Crystal	Space group	System	Theory	Workfunction [eV]
famatinite (Cu<sub>3</sub>SbS<sub>4</sub>)	-	(110) facet, terminated by a half layer of S, with 2 Cu beneath	r²SCAN	5.76
ScPd<sub>2</sub>Sn(10-10)	P6<sub>3</sub>/mmc	film 7.7 angstroms in thickness	HSE	3.87